Computed values

tetragonal BaCaAl (space group I4mm) by r2SCAN -> Ba 5d projected DOS at the Fermi level (states/eV per Ba atom) 0.30, Ca 3d projected DOS at the Fermi level (states/eV per Ca atom) 0.21, Al 3p projected DOS at the Fermi level (states/eV per Al atom) 0.36
monoclinic SrCa5Mn4Ga2O16 (space group Pm) by r2SCAN+U -> C46 -0.2 GPa
NaNbO3/KNbO3 heterojunction, coherently strained to (001)-oriented NaNbO3 by a dielectric-dependent hybrid + SOC -> VBO (NaNbO3 − KNbO3) -0.082 eV, calculated band gap E_g of NaNbO3 3.531 eV, calculated band gap E_g of KNbO3 2.996 eV
orthorhombic bismuth thiophosphate (BiPS4) (space group Ibca), (011) slab, terminated by 2 S over BiS3 by r2SCAN+rVV10 -> surface energy 0.24 J/m^2
cubic AgPt2S4 (space group Fd-3m) by r2SCAN -> number of electrons in occupied 4d states per Ag atom 9.8, E_F-referenced center of mass of the occupied Ag 4d partial DOS -4.72 eV, number of electrons in occupied 5d states per Pt atom 8.3, E_F-referenced center of mass of the occupied Pt 5d partial DOS -4.97 eV, number of electrons in occupied 3p states per S atom 4.5, E_F-referenced center of mass of the occupied S 3p partial DOS -5.07 eV
cubic Rb4BaPu3O12 (space group Im-3m) by r2SCAN -> site-resolved magnetic moment (Pu) 1.92 μB
monoclinic RbCaVS4 (space group P2_1/m) by r2SCAN+rVV10 -> atomic volume 26.0 Å3/atom
GdBrCl (space group R3m), (0001) surface by r2SCAN+rVV10 -> surface energy 0.11 J/m^2
orthorhombic scandium tantalate (ScTaO4) (space group Pnc2) by r2SCAN -> ΔH_f -3.46 eV/atom
triclinic AgZn2InSe3S (space group P1) by r2SCAN+rVV10 -> atomic volume 23.9 Å3/atom
monoclinic BaAu9Zn3 (space group C2/m) by r2SCAN -> atomic volume 18.6 Å3/atom
rhombohedral Ca6CoNiMn2O12 (space group R32) by r2SCAN (remark: not the ground state) -> net magnetic moment μ 0.50 μB/atom